r2SCAN gives Hf3Ta2O11 (No. 2) a volume of the unit cell of 186.1 Å³ and a number of formula units Z of 1.